According to r2SCAN+rVV10, monoclinic K3SnTe3 in P2_1/c, No. 14 has a bulk modulus of 16 GPa. At the r2SCAN meta-GGA level, monoclinic LiSr2LaBe2(CO3)6 in C2, No. 5 shows a volume of 11.4 Å³ per atom. According to r2SCAN meta-GGA, triclinic LiLaAmSbO6 in P-1, No. 2 has a mean electron mass of 6.30 electron masses. According to r2SCAN meta-GGA, Hf2Ni2Si3 in Cmcm has an energy of formation of -0.76 eV per atom. According to HSE06 hybrid DFT, rhombohedral Mg3SeO6 in R-3, No. 148 has a calculated least direct gap of 4.88 eV. According to r2SCAN meta-GGA, SrFe2Ga9 in P6/mmm has a states at the Fermi level per eV per atom of its element (Sr 4d) of 0.054, a states at the Fermi level per eV per atom of its element (Fe 3d) of 0.32, a states at the Fermi level per eV per atom of its element (Ga 4s) of 0.014 and a states at the Fermi level per eV per atom of its element (Ga 4p) of 0.070. At the r2SCAN meta-GGA level, YZrFe4 in F-43m shows a permittivity at 633 nm (ε1) of -4.8 and a permittivity at 633 nm (ε2) of 27. At the r2SCAN+rVV10 level, Ag(001) on Sn-ended Zr2SnC(0001) (211 MAX structure) shows a work of separation of 2.15 J/m², a work of adhesion (at most twice the metal's surface energy) of 2.15 J/m², a contact angle of 48.5 degrees and a spacing of 2.32 Å. According to r2SCAN meta-GGA, orthorhombic Sc2Mg3In in Fmmm, No. 69 (remark: metallic, and in good metals electrons carry most of the heat) has a bulk over shear modulus of 1.42, a longitudinal sound speed of 5.58 km/s, a transverse sound speed of 3.36 km/s, a mean sound speed of 3.71 km/s, a Debye temperature of 390 K and a minimum lattice thermal conductivity of 0.85 W/(m K). According to DFT (PBEsol), Al4AsSb3 in Amm2 (at 3 GPa) has a calculated band gap of 0.48 eV. According to r2SCAN meta-GGA, orthorhombic lead hafnate in Pbam, No. 55 (300 K) has a cubic forces at classical thermal displacements percent of harmonic of 14, a four phonon percent of heat carrying phonons scattering of 23 and a tunnelling percent of conductivity of 57. According to r2SCAN+rVV10, orthorhombic NaLaCdTe3 in Cmcm, No. 63 has a mean Bader charge (Na) of 0.88 e, a mean Bader charge (La) of 1.73 e, a mean Bader charge (Cd) of 0.42 e and a mean Bader charge (Te) of -1.01 e. According to AMSET, without screening, in r2SCAN with spin-orbit coupling, rhombohedral LiZr2RhIrCuSn2 in R3m, No. 160 (temperature: 600, carriers: holes, doping: 19) has a mobility of holes at 600 K by AMSET of 13 cm²/(V s), a Seebeck coefficient with 10¹⁹ holes per cm³ at 600 K by AMSET of 607 μV/K and a peak power factor with holes at 600 K by AMSET of 76.1 μW/(cm K²). According to r2SCAN meta-GGA, tetragonal La2YAg5 in I4/mmm, No. 139 has an electrons per atom (filled shells, Ag 4d) of 9.8 and a band centre from the Fermi level (filled shells, Ag 4d) of -5.01 eV. At the HSE06 hybrid DFT level, Li substituting for Ga in Zr5Co2Ga in I4/mcm (1 in 4) shows a density of states within about 0.4 eV of the Fermi level of 0.717 states/eV per atom. According to r2SCAN meta-GGA, trigonal K3BiTa2O9 in P-3m1, No. 164 has a nearest neighbours (Ta–O) of 1.98 Å, a nearest neighbours (Bi–O) of 2.09 Å and a nearest neighbours (K–O) of 2.84 Å.